Calculated properties

Compound, Symmetry, System, Functional, Remark, Result
Sr2PdTeO6, "C2/m, monoclinic", -, r2SCAN, -, shear modulus 43.6 GPa; Young's modulus 117 GPa; Poisson ratio 0.34; density 6.07 g/cm³; hydrostatic bulk modulus 114 GPa; universal anisotropy index 2.6
K5Se3, "I4/m, tetragonal", -, HSE06, -, computed least direct gap 1.65 eV; computed band gap with spin-orbit coupling 1.49 eV
Ba3CaTe4, P4/mmm, -, PET-OMAD-S+D3(BJ) (machine-learned potential), without LO-TO splitting, highest zone-center phonon frequency 167 cm⁻¹
Y2Al, Pnma, "Y migration by the interstitial mechanism, path: the easiest", r2SCAN on a learned potential's paths, -, migration barrier 0.46 eV
SrLaTaVO6, "Pc, monoclinic", -, r2SCAN+U, -, computed Kane energy of the transition across the least direct gap 0.06 eV; computed height of the onset of absorption above the band gap 0.31 eV; birefringence at 589 nm 0.436; refractive index at 589 nm 2.94
Sr2GaSnS5, "Cmc21, orthorhombic", -, HSE06, -, computed band gap with spin-orbit coupling 0.00 eV
ZrNiPtZn, "I-4m2, tetragonal", -, r2SCAN, -, "sizes of spin moments (with spin-orbit coupling, Ni) 0.32 μB"
BaSr6Zn2, "C2/m, monoclinic", -, r2SCAN, -, elastic constant (C46) -1.8 GPa
tantalum disulfide (0001) [P63/mmc]/SrCaGe(100) [Pnma] junction, -, -, r2SCAN+rVV10, this method failed a lab check: work of separation, work of separation 1.86 J/m²
LuDyO3, "Ia-3, cubic", randomly mixed alloy, r2SCAN, -, volume 14.4 Å³ per atom
Mg3WRh4, I4/mmm, -, r2SCAN, -, elastic constant (C11) 303 GPa; elastic constant (C12) 97.6 GPa; elastic constant (C13) 110 GPa; elastic constant (C33) 235 GPa; elastic constant (C44) 91.9 GPa; elastic constant (C66) 79.3 GPa
Hf4RhPd3, "Pm, monoclinic", -, r2SCAN, -, volume 18.3 Å³ per atom